[r²SCAN] rhombohedral RuKF6 (R-3m, #166): cell volume (hexagonal axes, 24 atoms) = 358.1 Å³
[PBEsol] orthorhombic Cu2PbO3 (Cmmm, #65): unit cell volume = 161.8 Å³, number of formula units Z = 2